DFT results

DFT-r2SCAN run on Nb2FeRuSb2 (Pm) finished: per-atom electron population of the occupied Sb(5s) states = 1.4, VBM-referenced center of mass of the occupied Sb 5s partial DOS = -10.26 eV, per-atom electron population of the occupied Sb(5p) states = 3.5, VBM-referenced center of mass of the occupied Sb 5p partial DOS = -3.78 eV
DFT-r2SCAN run on Ti3N (R-3c, no. 167) finished: bulk modulus K = 167 GPa
r2SCAN+SOC run on PtGeSe (Pca21, no. 29), conduction electrons (remark: The undoped crystal's own electrons and holes change the coefficient by 10 μV/K or more up to 10¹⁸ per cm³ at 600 K and up to 10¹⁹ at 900 K, and the second set's often at heavier doping and lower temperature too. Those values hang on the gap, and on giving electrons and holes the same relaxation time. r2SCAN usually makes a gap too narrow. HSE06 gives these bands a gap of 0.86 eV) finished: maximum power factor per unit relaxation time (PF/τ) for Seebeck magnitudes ≥ 100 μV/K at 300 K = 6.6 ×10¹⁰ W/(m K² s), maximum power factor per unit relaxation time (PF/τ) for Seebeck magnitudes ≥ 100 μV/K at 600 K = 22 ×10¹⁰ W/(m K² s), maximum power factor per unit relaxation time (PF/τ) for Seebeck magnitudes ≥ 100 μV/K at 900 K = 48 ×10¹⁰ W/(m K² s)
DFT-r2SCAN run on SrCa3Pb2 (Pmc21, no. 26) finished: energy above the hull (EAH) = 5 meV/atom, atomisation energy per atom = 3.01 eV atom⁻¹, density = 5.03 g/cc, formation enthalpy with spin-orbit coupling = -0.750 eV atom⁻¹
r2SCAN+U run on Ni3TeO6 (R3) finished: bulk modulus K = 182 GPa
DFT-r2SCAN run on LaNiRhGaAs (P4/nmm, no. 129) finished: per-atom electron population of the occupied Rh(4d) states = 8.4, normalized first moment of the occupied Rh 4d projected density of states about EF = -2.49 eV, per-atom electron population of the occupied Ga(4s) states = 1.1, normalized first moment of the occupied Ga 4s projected density of states about EF = -6.80 eV, per-atom electron population of the occupied Ga(4p) states = 2.0, normalized first moment of the occupied Ga 4p projected density of states about EF = -3.25 eV
v2-sregTM run on Ru6IrAg (P4/mmm), neutral Ir vacancy, 32-atom cell finished: DOS within ~0.4 eV of EF = 1.343 states/eV per atom
DFT-r2SCAN run on Co3Ir (Cmmm, no. 65) finished: unscreened free-electron (Drude) plasma energy = 6.51 eV, lowest principal unscreened plasma frequency = 6.26 eV, −ε′/ε″ (633 nm) = 0.29, total solar absorptance of an opaque surface = 31 %, T_lum (film thickness 10 nm) = 18 %, hyperbolic bandwidth = 0.00 eV